Formula  Space group  Functional  Remark  Calculated bandgap [eV]  measured
Ga₂MgGeN₄  I4̄  DFT (r2SCAN)  -  2.46  -
perovskite holmium cobaltite  -  HSEsol  4f levels left out  3.13  -
Rb3KTl2I6  C2/m  hybrid DFT (HSE06)  -  4.20  -
YZr2Al2  P4/mbm  DFT (r2SCAN)  -  0.00  -
BaPdPt2Ga4  R-3m  DFT (r2SCAN)  -  0.00  -
Sc₂Nd₂BaO₇  P4₂/mnm  hybrid DFT (HSE06)  4f levels left out  5.16  -
PbAg₂TlF₈  P2/m  DFT (r2SCAN)  -  0.00  -
AuCdCsS₂  Cmme  vdW-DF3-opt2  -  2.06  AuCdCsS2 (phase not stated): band gap 3.0 eV
TaCu₃Se₂Te₂  Cmm2  r2SCANh  -  1.91  -
xenotime-type lutetium arsenate  -  hybrid DFT (HSE06)  -  5.98  -
Ru₄VGe₃  I4/mmm  DFT (PBEsol)  -  0.00  -
Ni₂CrAlC  P4/mmm  hybrid DFT (HSE06)  -  0.00  -
W₂AgYO₈  C2/m  GW (G₀W₀@r2SCAN)  -  4.86  -
Cr₃NiO₆  R3  r2SCAN+U  -  0.21  -
TaLuS₄  P2/m  HSE12s  -  0.88  -
Pd₃NiNa₄O₈  C2/m  hybrid DFT (HSE06)  -  1.29  -